Calculated properties

At the r2SCAN+U level, rhombohedral Mg2CrV3O8 (magnesium chromium vanadium oxide) (R-3) (temp. 300 K) shows an intragrain lattice thermal conductivity along a for a grain size of 100 nm of 14 W/m-K, a lattice thermal conductivity along the b axis within a single 100 nm grain of 14 W/m-K and an intragrain lattice thermal conductivity along c for a grain size of 100 nm of 15 W/m-K.
At the DFT-r2SCAN level, tetragonal MgCr5S8 (magnesium chromium sulfide) (I-4m2) (temp. 600 K) shows an intragrain lattice thermal conductivity along a for a grain size of 100 nm of 3.9 W/m-K, a lattice thermal conductivity along the b axis within a single 100 nm grain of 3.9 W/m-K and an intragrain lattice thermal conductivity along c for a grain size of 100 nm of 3.0 W/m-K.
According to DFT-r2SCAN, tetragonal LiGdCl4 (lithium gadolinium chloride) (I41/a) (temp. 300 K) has an intragrain lattice thermal conductivity along a for a grain size of 100 nm of 1.1 W/m-K, a lattice thermal conductivity along the b axis within a single 100 nm grain of 1.1 W/m-K and an intragrain lattice thermal conductivity along c for a grain size of 100 nm of 1.3 W/m-K.
According to r2SCAN+U, PtCr2O6 (Pnnm) (at 600 K) has an intragrain lattice thermal conductivity along a for a grain size of 100 nm of 4.6 W/m-K, a lattice thermal conductivity along the b axis within a single 100 nm grain of 10 W/m-K and an intragrain lattice thermal conductivity along c for a grain size of 100 nm of 7.7 W/m-K.
At the DFT-r2SCAN level, rhombohedral Sr3Lu4O9 (strontium lutetium oxide) (R3) (temp. 600 K) shows an intragrain lattice thermal conductivity along a for a grain size of 100 nm of 1.8 W/m-K, a lattice thermal conductivity along the b axis within a single 100 nm grain of 1.8 W/m-K and an intragrain lattice thermal conductivity along c for a grain size of 100 nm of 1.8 W/m-K.
According to r2SCAN+U, BiCr3(BO3)4 (R32) (at 600 K) has an intragrain lattice thermal conductivity along a for a grain size of 100 nm of 3.9 W/m-K, a lattice thermal conductivity along the b axis within a single 100 nm grain of 3.9 W/m-K and an intragrain lattice thermal conductivity along c for a grain size of 100 nm of 3.7 W/m-K.
According to DFT-r2SCAN, Dy2S3 (Pnma) (at 300 K) has an intragrain lattice thermal conductivity along a for a grain size of 100 nm of 2.1 W/m-K, a lattice thermal conductivity along the b axis within a single 100 nm grain of 3.3 W/m-K and an intragrain lattice thermal conductivity along c for a grain size of 100 nm of 2.0 W/m-K.
According to DFT-r2SCAN, orthorhombic Mg8B5N10I (Imma) (temp. 600 K) has an intragrain lattice thermal conductivity along a for a grain size of 100 nm of 4.0 W/m-K, a lattice thermal conductivity along the b axis within a single 100 nm grain of 3.0 W/m-K and an intragrain lattice thermal conductivity along c for a grain size of 100 nm of 3.3 W/m-K.
According to DFT-r2SCAN, orthorhombic Er2SiO4S (Cmce) (temp. 600 K) has an intragrain lattice thermal conductivity along a for a grain size of 100 nm of 1.7 W/m-K, a lattice thermal conductivity along the b axis within a single 100 nm grain of 1.4 W/m-K and an intragrain lattice thermal conductivity along c for a grain size of 100 nm of 1.8 W/m-K.
At the DFT-r2SCAN level, tetragonal CaAg2V4O12 (calcium silver vanadium oxide) (P4/nbm) (temp. 600 K) shows an intragrain lattice thermal conductivity along a for a grain size of 100 nm of 1.2 W/m-K, a lattice thermal conductivity along the b axis within a single 100 nm grain of 1.2 W/m-K and an intragrain lattice thermal conductivity along c for a grain size of 100 nm of 1.1 W/m-K.
According to DFT-r2SCAN, LaAlSe2 (Pm) (at 300 K) has an intragrain lattice thermal conductivity along a for a grain size of 100 nm of 3.7 W/m-K, a lattice thermal conductivity along the b axis within a single 100 nm grain of 5.0 W/m-K and an intragrain lattice thermal conductivity along c for a grain size of 100 nm of 3.9 W/m-K.
At the r2SCAN+rVV10 level, tetragonal CuInSnSe4 (copper indium tin selenide) (I-4) (temp. 300 K) shows an intragrain lattice thermal conductivity along a for a grain size of 100 nm of 2.0 W/m-K, a lattice thermal conductivity along the b axis within a single 100 nm grain of 2.0 W/m-K and an intragrain lattice thermal conductivity along c for a grain size of 100 nm of 2.8 W/m-K.